Computed values

At the DFT-r2SCAN level, Ge6 Hf1 Mn6 [#191] shows a DOS at EF of 0.25 per eV per atom.